Simulation summary

Q: What does DFT (r2SCAN) give for Ag₃In₂Sn (No. 63)?
A: The Re εr at 633 nm wavelength is -22 and the ε2 at 633 nm is 20.